First-principles data

HISS gives sodium triniobate [Pmmn] a theoretical maximum gap around the Fermi energy of 4.935 eV and a theoretical occupied-unoccupied gap of 4.935 eV.
HSE gives Ag on Zn's site next to a vacancy of Zn in wurtzite ZnO [P63mc] (remark: shallow levels aren't counted) a highest stable charge state q$_{max}$ of 1 e and a lowest stable q of -3 e.